| crystal | space group | system | theory | remark | result | measured |
|---|---|---|---|---|---|---|
| monoclinic Ag2Ga2S3Te(101) | C2 | - | r2SCAN | - | surface formation energy 0.41 J/m2 | - |
| rhombohedral CsBrF6 (cesium hexafluorobromate) | R-3m | chlorine at the bromine position, on 1 of 4 sublattice sites | revTPSS | doubtful: it includes the strain energy of another functional's geometry | ΔE_sub 2.51 eV | - |
| cubic Al2BIr6 | Fm-3m | - | r2SCAN | - | ε′(633 nm) 9.6; imaginary permittivity ε″ at 633 nm 16 | - |
| tetragonal BiCa2OSbSr2(100) | I4mm | 9.5 Å thick | HSE06 | - | surface electron affinity 2.42 eV | - |
| monoclinic Ge4Pd3Pt | Pm | - | HSE12s+SOC | - | theoretical VBM–CBM gap 0.00 eV | - |
| cubic Co2Se4Zn(100) | Fd-3m | different cut, spin-unpolarized | r2SCAN+rVV10 | may be polar | surface formation energy 1.03 J/m2 | - |
| M-type lutetium tantalate | C2/c | zirconium at the lutetium position | HSE06 | - | (+/0) thermodynamic transition level above the valence band edge 5.04 eV; (+/0) thermodynamic transition level below the conduction band edge 0.68 eV; (0/-) thermodynamic transition level above the valence band edge 5.38 eV | - |
| triclinic C19H15NO3S | P-1 | - | r2SCAN+rVV10 | - | hole effective mass along the b axis 1.6 m_e; effective hole mass along a direction 6° from the a axis 35 m_e | - |
| Sr2MgGa4Ge3 | P-4m2 | - | r2SCAN | - | Ge 4p electron count per atom (filled states) 3.0; occupied Ge 4p band centre relative to EF -3.58 eV | - |
| spinel LiO4Ti2 | Fd-3m | - | r2SCAN+rVV10 | the same as without the splitting, since it is a metal in r²SCAN+rVV10 | maximum Gamma-point phonon wavenumber with the LO-TO correction 641 cm-1 | - |
| Mg3Pd3Al | R-3m | - | r2SCAN | - | ρλ figure of merit along the worst transport axis 12.7 ×10⁻¹⁶ Ω m² | - |
| monoclinic In4O8Sn | C2/m | under uniaxial strain of -2.4% in the [001] direction | PBEsol | - | volume per atom 14.4 A^3/atom | - |
| CsCdTlP2 | C2/m | on the lattice of CsCdInP2 | r2SCAN | - | hole effective mass mh* harmonically averaged over directions 0.502 m_e | - |
| cubic AuCa3O | Pm-3m | - | r2SCAN | - | reflectance dip wavelength 520 nm; R at the reflectance dip 8 % | - |
| monoclinic Cd2Hg3SSeTe3 | Cm | - | r2SCAN | - | volume per atom 32.0 A^3/atom | - |
| Cs2ZrF6 | P-3m1 | interstitial F | HSE06 | - | (+/0) thermodynamic transition level above the valence band edge 1.00 eV; (+/0) thermodynamic transition level below the conduction band edge 8.21 eV; (0/-) thermodynamic transition level above the valence band edge 2.82 eV; (0/-) thermodynamic transition level below the conduction band edge 6.39 eV | - |
| orthorhombic OsSiZr | Pnma | mobile electrons | r2SCAN + SOC | The undoped crystal's own electrons and holes change the coefficient by 10 μV/K or more up to 10²¹ per cm³ at 300 K, up to 10²¹ at 600 K and up to 10²¹ at 900 K, and the second set's often at heavier doping and lower temperature too. Those values, of which some even have their sign reversed, hang on the overlap, and on giving electrons and holes the same relaxation time. HSE06 gives these bands a gap of 0.02 eV | highest power factor normalised by the relaxation time at 300 K 16 ×10¹⁰ W/(m K² s); highest power factor normalised by the relaxation time at 600 K 30 ×10¹⁰ W/(m K² s); highest power factor normalised by the relaxation time at 900 K 28 ×10¹⁰ W/(m K² s) | - |
| 4H-silicon carbide | - | arsenic at the silicon position adjacent to a vacant carbon site | r2SCAN | - | minimum energy found with respect to the nearest pair for charge +1 and defect–defect distance 3.61 Å 1.75 eV; minimum energy found with respect to the nearest pair for charge +1 and defect–defect distance 3.62 Å 1.71 eV | - |
| rhombohedral YI3 (yttrium iodide) | R-3 | hole-type charge carriers | HSE06 + SOC | - | Seebeck coefficient S at T = 600 K and doping concentration 1e+18 cm⁻³ 620 μV K⁻¹; Seebeck coefficient S at T = 600 K and doping concentration 1e+19 cm⁻³ 423 μV K⁻¹; Seebeck coefficient S at T = 600 K and doping concentration 1e+20 cm⁻³ 238 μV K⁻¹; Seebeck coefficient S at T = 600 K and doping concentration 1e+21 cm⁻³ 87 μV K⁻¹ | - |
| UAsTe | P4/nmm | - | r2SCAN-L | - | density of electronic states g(E) within roughly 0.2 eV on either side of the Fermi level 1.120 states/eV per atom; spin polarisation near the Fermi level 82.76 %; largest atomic spin magnetic moment 2.416 Bohr magnetons | UAsTe (I4/mmm): ordered moment 1.29 μB (for U, neutron diffraction) |
| hexagonal MnSnZr | P63/mmc | - | r2SCAN | - | unscreened plasma frequency 3.62 eV; root-mean-square Fermi velocity 3.72 ×10⁵ m/s; resistivity–mean free path product (ρλ) 15.4 ×10⁻¹⁶ Ω m²; smallest principal plasma frequency 2.87 eV; maximum plasma frequency 4.77 eV; electrical resistivity times electron mean free path (ρ·λ) for transport along the best axis 9.26 ×10⁻¹⁶ Ω m² | - |
| MgCdZnS3 | P63mc | (10-10) surface, 10.3 Å film | r2SCAN | - | surface ionisation energy 4.49 eV | - |
| tetragonal Ca2Ge4InPd3 | P-4m2 | - | r2SCAN | - | CIE L* 75; redness (a*) 7; CIE 1976 b* coordinate 13; colour coordinate C* (CIELAB) 15 | - |
| BaCa4Mg5 | P4/mmm | - | r2SCAN | - | electronic DOS at the Fermi energy 0.77 per eV per atom | - |